Calculated properties

formula & symmetry & method & refractive index n (λ → ∞) & high-frequency dielectric constant ε$_∞$ & index of refraction n for 589 nm light & static electronic birefringence & birefringence Δn at 589 nm & Abbe coefficient \\
\hline
Pb(N$_3$)Cl & P2$_1$/m, #11 & r2SCAN shifted to the HSE06 gap + spin-orbit coupling & 2.33 & 5.42 & 2.48 & 0.752 & 0.906 & 11 \\